Formula; Space group; Theory; Result
LaF; P42/m, No. 84; r2SCAN; "unit cell volume 356.0 Å³; number of atoms in the cell 16"
LiZnAlF6; P-31c, No. 163; SevenNet-0 (machine-learned potential); "unit cell volume (Z = 2) 188.7 Å³; volume per atom 10.48 Å³"
Sr4Ag2HgCd3V6O24; P1, No. 1; r2SCAN; "unit cell volume 585.6 Å³; number of formula units Z 1"
CO2 phase I; -; HSE06+D3; "unit cell volume 181.6 Å³; number of atoms in the cell 12"